Simulation summary

Calculations on triclinic C$_{13}$H$_{14}$BClN$_{4}$O$_{4}$ in P$\bar{1}$ with r2SCAN+rVV10 yield an average electron effective mass of 6.30 m_e. Calculations on a (013)-oriented surface of orthorhombic BaIn$_{2}$ in Imma with r²SCAN yield an E$_{vac}$ − E$_{F}$ of 2.17 eV. With r²SCAN, we obtain for monoclinic Sr$_{4}$CeHfO$_{8}$ in P2/m an E$_{form}$ of -3.36 eV/atom. With HSE06+SOC, we obtain for rhombohedral Cd$_{4}$ZnTe$_{5}$ in R3m a n$_{i}$(900 K) of 5.1e+15 per cm³.